1. α-zinc borate phosphate: r²SCAN root-mean-square displacement of zinc atoms along a at 298 K 0.089 angstrom, Zn rms displacement from equilibrium along b, ⟨u_b²⟩^(1/2), at 298 K 0.095 angstrom, root-mean-square displacement of zinc along the c axis at 298 K 0.092 angstrom, root-mean-square displacement of boron atoms along a at 298 K 0.074 angstrom, B rms displacement from equilibrium along b, ⟨u_b²⟩^(1/2), at 298 K 0.093 angstrom, root-mean-square displacement of boron along the c axis at 298 K 0.075 angstrom